| formula | symmetry | theory | result | experiment |
|---|---|---|---|---|
| NaNiAsO4 | R-3 | r2SCAN+U | rigidity modulus 37.9 GPa; Young's modulus of elasticity 98.1 GPa; Poisson coefficient 0.29; density 3.92 g/cc; bulk modulus (K) 79.0 GPa; universal elastic anisotropy (A_U) 0.53 | - |
| Zr-Cu-Ag compound ZrCu4Ag | F-43m | DFT-r2SCAN | rigidity modulus 69.3 GPa; Young's modulus of elasticity 180 GPa; Poisson coefficient 0.30; density 9.03 g/cc; bulk modulus (K) 152 GPa; universal elastic anisotropy (A_U) 0.06 | - |
| NiPtF6 (nickel platinum fluoride) | P-31c | r2SCAN+U | rigidity modulus 34.1 GPa; Young's modulus of elasticity 87.1 GPa; Poisson coefficient 0.28; density 6.51 g/cc; bulk modulus (K) 64.4 GPa; universal elastic anisotropy (A_U) 0.67 | NiPtF6 (LiSbF6 type, R-3): density 6.35 g/cm³ (powder) |
| Co3AlO6 (cobalt aluminum oxide) | R3 | DFT-r2SCAN | rigidity modulus 165 GPa; Young's modulus of elasticity 412 GPa | - |
| MnFeRuAs (manganese iron ruthenium arsenide) | F-43m | DFT-r2SCAN | rigidity modulus 67.1 GPa; Young's modulus of elasticity 179 GPa; Poisson coefficient 0.33; density 9.26 g/cc; bulk modulus (K) 175 GPa; universal elastic anisotropy (A_U) 0.30 | - |
| AlTi15O32 (aluminum titanium oxide) | Fmmm | r2SCAN+U | rigidity modulus 121 GPa; Young's modulus of elasticity 309 GPa | - |
| Sr3LaIn2 | Pmc21 | DFT-r2SCAN | rigidity modulus 12.9 GPa; Young's modulus of elasticity 33.0 GPa; Poisson coefficient 0.28; density 4.68 g/cc; bulk modulus (K) 24.6 GPa; universal elastic anisotropy (A_U) 0.91 | - |
| FeZr6Cl15 (iron zirconium chloride) | Im-3m | r2SCAN+rVV10 | rigidity modulus 22.6 GPa; Young's modulus of elasticity 56.5 GPa; Poisson coefficient 0.25; density 3.58 g/cc; bulk modulus (K) 37.9 GPa; universal elastic anisotropy (A_U) 0.56 | - |
| Ca-Mg-Al compound Ca3Mg7Al2 | R-3m | DFT-r2SCAN | rigidity modulus 19.2 GPa; Young's modulus of elasticity 48.9 GPa; Poisson coefficient 0.27; density 1.85 g/cc; bulk modulus (K) 35.7 GPa | - |
| CsHoZnSe3 (cesium holmium zinc selenide) | Cmcm | r2SCAN+rVV10 | rigidity modulus 20.0 GPa; Young's modulus of elasticity 49.0 GPa; Poisson coefficient 0.23; density 5.67 g/cc; bulk modulus (K) 28.5 GPa; universal elastic anisotropy (A_U) 1.1 | density 5.604 g/cm³ (orthorhombic, 153 K, calculated from lattice parameters) |
| Sr2Fe2O5 (strontium iron oxide) | Pbam | r2SCAN+U | rigidity modulus 57.9 GPa; Young's modulus of elasticity 150 GPa; Poisson coefficient 0.30; density 5.22 g/cc; bulk modulus (K) 122 GPa; universal elastic anisotropy (A_U) 1.1 | - |
| Hf2NiSb | P21/m | DFT-r2SCAN | rigidity modulus 66.6 GPa; Young's modulus of elasticity 172 GPa; Poisson coefficient 0.29; density 11.6 g/cc; bulk modulus (K) 134 GPa; universal elastic anisotropy (A_U) 0.62 | - |
| Y2Cu2P3 | C2/m | DFT-r2SCAN | rigidity modulus 61.8 GPa; Young's modulus of elasticity 155 GPa; Poisson coefficient 0.25; density 5.26 g/cc; bulk modulus (K) 103 GPa; universal elastic anisotropy (A_U) 0.29 | - |
| Ca3ZnO (calcium zinc oxide) | Pm-3m | DFT-r2SCAN | rigidity modulus 30.8 GPa; Young's modulus of elasticity 77.1 GPa; Poisson coefficient 0.25; density 3.02 g/cc; bulk modulus (K) 51.5 GPa; universal elastic anisotropy (A_U) 1.0 | - |
| Co(N2H5)2(SO4)2 | P-1 | r2SCAN+U+rVV10 | rigidity modulus 22.0 GPa; Young's modulus of elasticity 57.3 GPa; Poisson coefficient 0.30; density 2.51 g/cc; bulk modulus (K) 45.3 GPa; universal elastic anisotropy (A_U) 2.0 | - |
| Ca-Au compound Ca6Au5 | Immm | DFT-r2SCAN | rigidity modulus 18.2 GPa; Young's modulus of elasticity 48.2 GPa; Poisson coefficient 0.33; density 7.25 g/cc; bulk modulus (K) 46.6 GPa; universal elastic anisotropy (A_U) 0.10 | - |
| Ti-Mn-Pt compound TiMnPt2 | P4/mmm | DFT-r2SCAN | rigidity modulus 88.1 GPa; Young's modulus of elasticity 230 GPa; Poisson coefficient 0.30; density 13.8 g/cc; bulk modulus (K) 194 GPa; universal elastic anisotropy (A_U) 0.20 | - |
| SrRuTeO6 | P312 | DFT-r2SCAN | rigidity modulus 45.4 GPa; Young's modulus of elasticity 119 GPa; Poisson coefficient 0.31; density 5.37 g/cc; bulk modulus (K) 91.4 GPa; universal elastic anisotropy (A_U) 1.1 | - |
| antiperovskite Ti3InN | - | DFT-PBEsol | rigidity modulus 31 GPa; Young's modulus of elasticity 88 GPa | - |
| Cs4Mn3Cl10 | I4/mmm | r2SCAN+U+rVV10 | rigidity modulus 11.7 GPa; Young's modulus of elasticity 31.1 GPa; Poisson coefficient 0.33; density 3.62 g/cc; bulk modulus (K) 30.1 GPa; universal elastic anisotropy (A_U) 1.9 | - |
| Bi2ZnFeO6 (bismuth zinc iron oxide) | R3 | r2SCAN+U | rigidity modulus 46.8 GPa; Young's modulus of elasticity 124 GPa; Poisson coefficient 0.32; density 8.31 g/cc; bulk modulus (K) 112 GPa; universal elastic anisotropy (A_U) 0.64 | - |
| Nb-Cr-Ga compound NbCr4Ga | F-43m | DFT-r2SCAN | rigidity modulus 96.8 GPa; Young's modulus of elasticity 254 GPa; Poisson coefficient 0.31; density 7.84 g/cc; bulk modulus (K) 223 GPa; universal elastic anisotropy (A_U) 0.07 | - |
| Mn-Co compound Mn5Co | C2/m | DFT-r2SCAN | rigidity modulus 71.1 GPa; Young's modulus of elasticity 171 GPa; Poisson coefficient 0.20; density 6.76 g/cc; bulk modulus (K) 95.5 GPa; universal elastic anisotropy (A_U) 1.3 | - |
| Ca-Y-Rh compound CaY3Rh8 | R3m | DFT-r2SCAN | rigidity modulus 63.9 GPa; Young's modulus of elasticity 169 GPa; Poisson coefficient 0.32; density 8.90 g/cc; bulk modulus (K) 159 GPa; universal elastic anisotropy (A_U) 0.30 | - |
| ThCu2Si2 (thorium copper silicide) | I4/mmm | DFT-r2SCAN | rigidity modulus 79.2 GPa; Young's modulus of elasticity 199 GPa; Poisson coefficient 0.26; density 8.35 g/cc; bulk modulus (K) 138 GPa; universal elastic anisotropy (A_U) 0.17 | - |
| Au-In-Al compound AuInAl | P4/nmm | DFT-r2SCAN | rigidity modulus 33 GPa; Young's modulus of elasticity 87 GPa | - |
| Li-Mg-Pt-Cd compound LiMgPtCd | F-43m | r2SCAN+rVV10 | rigidity modulus 21 GPa; Young's modulus of elasticity 59 GPa | - |
| Sr-Mg-Ag-Al compound SrMg2Ag4Al | R-3m | DFT-r2SCAN | rigidity modulus 21.8 GPa; Young's modulus of elasticity 57.3 GPa; Poisson coefficient 0.31; density 5.73 g/cc; bulk modulus (K) 49.4 GPa; universal elastic anisotropy (A_U) 1.8 | - |
| ZnSb2F12 | P-1 | r2SCAN+rVV10 | rigidity modulus 19.6 GPa; Young's modulus of elasticity 48.0 GPa; Poisson coefficient 0.22; density 4.67 g/cc; bulk modulus (K) 27.9 GPa; universal elastic anisotropy (A_U) 0.40 | - |
| YBiS3 (yttrium bismuth sulfide) | P2_1/m | r2SCAN+rVV10 | rigidity modulus 18.9 GPa; Young's modulus of elasticity 48.2 GPa; Poisson coefficient 0.27; density 5.07 g/cc; bulk modulus (K) 28.4 GPa; universal elastic anisotropy (A_U) 2.1 | - |
| D019 Fe3Sn | P63/mmc | DFT-r2SCAN | rigidity modulus 51.3 GPa; Young's modulus of elasticity 134 GPa; Poisson coefficient 0.31; density 8.38 g/cc; bulk modulus (K) 114 GPa; universal elastic anisotropy (A_U) 0.30 | - |
| Tm2OsTe (thulium osmium telluride) | P6_3/mmc | DFT-PBEsol | rigidity modulus 34.1 GPa; Young's modulus of elasticity 90 GPa | - |